Computed values

Lu2O2(O2) (space group Fmmm) | r2SCAN | magnetic moment: 0.00 μB/formula unit
Bi2Y3CsSe2 (space group #166) | r²SCAN+rVV10 | magnetic moment: 0.00 μB/formula unit
BeLa2O4 (space group #62) | r2SCAN | magnetic moment: 0.00 μB/formula unit
AlPtNb (space group #194) | r2SCAN | magnetic moment: 0.00 μB/formula unit
AuPd6Fe (space group #123) | PBEsol | magnetic moment: 4.72 μB/formula unit
BaTe4O12 (space group Im-3) | r2SCAN | magnetic moment: 0.00 μB/formula unit
SrAgW2O8 (space group P-1) | r2SCAN | magnetic moment: 0.00 μB/formula unit
Heusler GaCo2Nb | WC | magnetic moment: 2.00 μB/formula unit
Al6Cu3Fe (space group #156) | r2SCAN | magnetic moment: 0.00 μB/formula unit
OsKCs2O6 (space group #31) | r2SCAN (remark: the magnetic order is undecided) | magnetic moment: 1.0 μB/formula unit
LiRuB (space group P-421m) | r2SCAN | magnetic moment: 0.00 μB/formula unit
Sn2AuLa2 (space group #12) | r2SCAN | magnetic moment: 0.83 μB/formula unit